Computed values

At the r2SCAN level, CaY3Ga2 (#26) (remark: metallic, and in good metals electrons carry most of the heat) shows a Pugh's ratio B/G of 1.71, a longitudinal wave speed cL of 4.34 km/s, a transverse sound velocity of 2.48 km/s, an average sound speed v_avg of 2.76 km/s, a Debye temperature θD of 277 K and a minimum lattice thermal conductivity κ_min of 0.59 W/m·K.

At the HSE06 level, interstitial O in wurtzite ZnO (P63mc) (remark: further charges may be stable) shows an ε(+1/0) − Ev of 0.60 eV and an Ec − ε(+1/0) of 1.93 eV.

At the r2SCAN with HSE06 band edges level, europium at the cadmium position in chalcopyrite CdSiAs2 (at the chemical potential limit most favorable to the defect) shows a ΔHf (EF = E_VBM + Eg/2) of 1.44 eV.

At the r2SCAN level, B37N35 (Cm) shows a ρ_calc of 2.18 g/cm³, a formation energy with respect to competing phases of 62 meV atom⁻¹ and an atomization energy per atom of 6.79 eV/atom.

According to r2SCAN+U+rVV10, Na2Ni(C5O5)2·6H2O (#2) has a number of electrons in occupied 2p states per O atom of 4.8 and a band center ε_2p − E_VBM of occupied O states of -4.43 eV.

According to r2SCAN+rVV10, NH4Cl (#186) has a distance to the convex hull of 40 meV atom⁻¹, an atomization energy per atom of 3.24 eV/atom and a ρ_calc of 0.90 g/cm³. Measurements on NH4Cl (solid, Pm-3m) find a cohesive energy of 1779.4 kJ/mol, or 3.0737 eV per atom (enthalpy of atomisation at 298 K) and a density of 1.531 g/cm³ (300 K, cubic).

At the r2SCAN+U level, Fe7(PO4)6 (#2) shows a distance to the convex hull of 0.0 meV atom⁻¹ and a ρ_calc of 3.84 g/cm³.

At the HSE06 level, a neutral N vacancy (next to 2 Hf, 2 Ti and 2 Zr) in Hf3Zr3Ti2N8 (Cm) (48-atom cell) shows a N(E) within ~0.4 eV of EF of 0.301 states/eV per atom.

At the PET-OMAD-S (machine-learned potential) level, ordered PbZnS1.5Se0.5 (#160) shows a frequency of the lowest Γ-point optical mode (negative values denote imaginary frequencies) of -25.41 cm⁻¹.

According to r2SCAN, BaTeO4 (Pbcn) has an electron effective mass along c of 0.53 m0, an electron effective mass along [010] of 0.61 m0 and an a-axis electron effective mass of 0.73 m0.

According to r2SCAN, Ca5Mg12Al12 (#217) has an ωp,mid/ωp,max (principal values) of 1, an α_sol (flat surface) of 28 %, a luminous transmittance in daylight (10 nm film) of 13 %, a −ε1/ε2 at 250 nm of 2.52, a R at 250 nm of 76 % and a polarization contrast in reflectance at 250 nm of 0 points.

At the r2SCAN+D4 level, XeCl2 (#139) (remark: doubtful) shows an effective mass of electrons of 1.00 m0.

According to r2SCAN, La3YCo (#12) has a lightness (L*) of 81, a color coordinate a* of -1, a color parameter b* of 1 and a CIELAB chroma C* of 1.

At the r2SCAN+DMFT at 600 K with J = 1.1 eV and a fixed double counting level, Co2TaGa (Fm-3m) (j: 1.1, double counting: fixed, bands: r2scan, kelvin: 600) shows a magnetic-ion character at the poorer band edge in DMFT, set to 0 if gapless or if a wide band determines the gap of 0.00 %.

At the r2SCAN level, Li2BaNb2O7 (#12) shows an energy separation between the two highest valence bands of 0.00 eV.

According to r2SCAN, CsNdO2 (P63/mmc) (at 600 K) has a lattice thermal conductivity κL of 2.6 W/m·K, a monoisotopic lattice thermal conductivity of 2.6 W/m·K, a κph with boundary scattering for 100 nm grains of 2.2 W/m·K, a lattice component of thermal diffusivity of 1.3 mm²/s, a CV per unit volume of 1.99 MJ/(m³ K) and an anharmonic linewidth/frequency (heat-capacity-weighted, %) of 6.3.

At the r2SCAN+rVV10 level, the (100) surface of Cd3ZnSe4 (P-43m) (ending in half a plane of Cd over 2 Se, from the bulk band edges) shows a surface electron affinity of 4.45 eV.

At the r2SCAN level, ScFeBC (P4/nmm) shows a volume-normalized absorption cross section of a small nanosphere in water (400–700 nm) of 16 μm²/μm³ and a volume-normalized absorption cross section of a small nanosphere in water (700–1350 nm) of 7.6 μm²/μm³.

At the r2SCAN level, La2Mg2Zn15 (#166) shows a cell volume per atom of 16.9 Å³ per atom.

According to r2SCAN+U+rVV10, VMoO5 (Cm) has a mh* (∥ b) of 1.7 m0, an effective hole mass mh along the reciprocal axis a* of 2.4 m0 and a hole effective mass along c of 19 m0.

At the evGW@r2SCAN level, ScSeF (#12) shows a calculated band-gap energy of 4.01 eV.

According to r2SCAN, Y2PdCu3 (Pmm2) has a bare plasma frequency ωpl of 4.87 eV, a square root of the mean-square Fermi velocity of 5.35 ×10⁵ m/s, a figure of merit ρ0λ of 12.2 ×10⁻¹⁶ Ω m², a lowest plasma frequency ωp of 3.91 eV, a max. plasma freq. of 5.29 eV and a figure of merit ρλ along the optimal transport axis of 10.4 ×10⁻¹⁶ Ω m².

According to r2SCAN, the (10-14) surface of ZrPt3Al2 (#194) (terminated by Pt over Al and Pt) has a WF of 4.29 eV.

At the PBEsol level, BaPbCl4 (#123) shows a harmonic average of the effective mass of holes over crystal directions of 1.398 m0, a G_Hill of 12.31 GPa, a Young's modulus E in the Hill approximation of 33.34 GPa, a C11 of 54.83 GPa and a C12 of 34.13 GPa.

According to r2SCAN, a random alloy of Sc0.25Bi0.75VO4 (I41/amd) has a cell volume per atom of 13.7 Å³ per atom.

According to HSE06, Ba4BiP2 (#122) has a calculated band-gap energy of 0.00 eV.

At the r2SCAN+U level, CoVO4 (#63) (at a temperature of 600 K) shows a lattice thermal conductivity κL of 15 W/m·K, a monoisotopic lattice thermal conductivity of 15 W/m·K, a κph with boundary scattering for 100 nm grains of 10 W/m·K, a lattice component of thermal diffusivity of 4.5 mm²/s, a CV per unit volume of 3.47 MJ/(m³ K) and an anharmonic linewidth/frequency (heat-capacity-weighted, %) of 1.9.

According to r2SCAN, Mn3VS6 (R3) has a DOS at EF of 0.31 per eV per atom.

According to r2SCAN+rVV10, a-(SnO2)0.74(ZnO)0.17(GeO2)0.09 (remark: a learned potential made the glass) has a κ_min (Cahill-Pohl, 300 K) of 0.92 W/m·K, a Cahill–Pohl κ_min in the high-temperature limit of 1.0 W/m·K, a compressional wave velocity of 4.97 km/s and a transverse sound velocity vt of 2.52 km/s.

At the HSE06+SOC level, n-type conduction in Na4OI2 (#139) shows an absolute Seebeck coefficient S(T = 600 K) at doping level N = 1e+18 cm⁻³ of -424 μV K⁻¹, an absolute Seebeck coefficient S(T = 600 K) at doping level N = 1e+19 cm⁻³ of -232 μV K⁻¹ and an absolute Seebeck coefficient S(T = 600 K) at doping level N = 1e+20 cm⁻³ of -80 μV K⁻¹.

According to CAM-B3LYP, yttrium at the lanthanum position in La2Sn2O7 (#227) (site fraction 1/8) has a calculated widest band gap in the vicinity of the Fermi level of 7.529 eV and a calculated energy of the lowest unoccupied state relative to the highest occupied state of 7.529 eV. In the lab, undoped La2Sn2O7 (cubic, Fd-3m) shows an optical gap of 3.93 eV (hydrothermal powder, 13 nm crystallites, from absorption edge, UV-vis diffuse reflectance).

At the r2SCAN level, Ca3Ni3Cu (#63) shows an interband part of Im ε(ω) at a photon energy of 0.5 eV of 41, an interband part of Im ε(ω) at a photon energy of 0.75 eV of 38, an interband part of Im ε(ω) at a photon energy of 1 eV of 31, an interband part of Im ε(ω) at a photon energy of 1.25 eV of 27, an interband part of Im ε(ω) at a photon energy of 1.5 eV of 20 and an interband part of Im ε(ω) at a photon energy of 2 eV of 15.